1. Ca2CuRuO6 [P21/c, #14]: HSE06 calculated bandgap energy 1.0 eV